DFT results

crystal & space group & method & remark & total magnetic moment per formula unit [μB] \\
\hline
FeCd2Ag & P4/mmm & HSE12s & another spin order may be lower & 3.41 \\
Sc2RuSn & Fm-3m & r2SCAN meta-GGA & - & 0.00 \\
TlAg2AlS4 & I-4 & r²SCAN+rVV10 & - & 0.00 \\
CrPt4Pd & Pmmm & HSE06 hybrid DFT & other calculations of this phase find no net moment & 1.83 \\
K3AgNp2O9 & P-3m1 & r2SCAN meta-GGA & - & 0.00 \\
Sr2FeTaO6 & P4/mmm & rev-vdW-DF2+U & other calculations of this phase find no net moment & 5.00 \\
Al(NO3)2F & C2/c & r²SCAN+rVV10 & - & 0.00 \\
Zr4TiZn3 & P4/mmm & r2SCAN meta-GGA & - & 0.00 \\
KCdInAs2 & Pnma & HSE06+D3 & - & 0.00 \\
Hf8Ti2FeGe7 & P-31m & DFT (PBE) & another spin order may be lower & 1.71 \\
C6H18Cl4MnN2 & P2_1/c & r²SCAN+rVV10 & - & 0.00 \\
BeAl2SiO6 & Pnma & r2SCAN meta-GGA & - & 0.00 \\
Sn2Sb2Te5 & C2/m & r²SCAN+rVV10 & - & 0.00 \\
Li5MoBr8 & Cmmm & r²SCAN+U & the magnetic order is undecided & 0.00 \\
SnSb2O7 & C2/c & r²SCAN+rVV10 & - & 0.00 \\
Sr6Ni2RuO12 & C2/m & r²SCAN+U & - & 4.00 \\
Cu2GaSe2S & Cc & r2SCAN meta-GGA & - & 0.00 \\
WVSe3Te & P3m1 & r²SCAN+D3(BJ) & another spin order may be lower & 1.03 \\
WTeSe & C2/m & optB86b-vdW & - & 0.00 \\
Sr4NiO5 & C2/m & r²SCAN+U & - & 0.00 \\
Ni3In2Se2 shandite & - & r²SCAN+rVV10 & - & 0.00 \\
Hf3GeO8 & P-43m & HSE06 hybrid DFT & - & 0.00 \\
GeW2O7 & P4/nmm & r²SCAN+U+rVV10 & - & 0.00 \\
Mn2VGa & P4/mmm & r2SCAN meta-GGA & - & 4.41 \\
MgAl2O4 & Imma & r2SCAN meta-GGA & - & 0.00 \\
ScMoO4 & P2/c & r2SCAN meta-GGA & - & 0.00 \\
U3Si2B2 & I4/mmm & HLE17 & another spin order may be lower & 7.97 \\
Mg5OS4 & R-3m & r²SCAN+rVV10 & - & 0.00 \\
K2NaH3 & P-3m1 & r²SCAN+rVV10 & - & 0.00 \\
CuAs2O6 & C2/m & r²SCAN+U+rVV10 & - & 0.00 \\
Be2ThSe4 & C222 & rev-vdW-DF2 & - & 0.00 \\
MnN & P-62m & DFT-LDA & - & 0.28 \\